Computed values

At the r²SCAN + spin-orbit coupling level, Sc5HfCo6 (Cmmm) shows a net spin magnetization of 0.12 T.